Task: estimate the LDA result for cubic Hg₃PbF₈ [No. 221].
Answer: calculated Eg 1.73 eV

Q: What does PBE give for Al2NP [P3m1] (remark: without LO-TO splitting)?
A: The ω_max(Γ) is 632 cm^-1.

Task: estimate the r2SCAN result for K3SbSe4 [R3c].
Answer: ΔHf -1.03 eV atom⁻¹

Task: estimate the r2SCAN result for Mg2TaB4 [P6/mmm].
Answer: ΔHf -0.36 eV atom⁻¹